Calculated properties

MACE-MPA-0 (machine-learned potential) run on ordered LiSe₀.₇₅S₀.₂₅ (P3m1), +1.8% shear strain between [0001] and [11-20] finished: frequency of the lowest Γ-point optical mode (negative values denote imaginary frequencies) = 28.34 cm-1